Simulation summary

| formula | symmetry | functional | calculated smallest direct gap [eV] |
|---|---|---|---|
| C2H8Cl2CuN4 | C2/c, no. 15 | r2SCAN+rVV10 | 1.37 |